DFT results

When LaCoSb in I41md is calculated with r2SCAN+rVV10, the unit-cell volume (Z = 4) is 281.1 Å³.
When cubic Ag<sub>3</sub>PO<sub>4</sub> is calculated with B3LYP, the unit-cell volume (Z = 2) is 231.5 Å³ and the volume per atom is 14.47 Å³.
When HfZrMoO<sub>6</sub> in P1, no. 1 is calculated with GGA-PBEsol, the unit cell volume is 99.12 Å³ and the number of formula units Z is 1.
When CaMg<sub>7</sub>Ni<sub>2</sub>O<sub>10</sub> in C2/m, no. 12 is calculated with r²SCAN, the cell volume V (Z = 4) is 773.6 Å³.